First-principles data

In₄TeSe₂S (P3m1, #156); PET-OMat-S+D3(BJ) (machine-learned potential); unit-cell volume: 240.7 Å³; number of formula units Z: 1